monoclinic CrNdOSe$_2$ (space group No. 12) by r2SCAN meta-GGA (remark: 4f moments left out; the magnetic order is undecided) → M$_{tot}$ per f.u. 0.00 μB
V3Ge (space group P63/mmc) by DFT (PBEsol) → M$_{tot}$ per f.u. 0.11 μB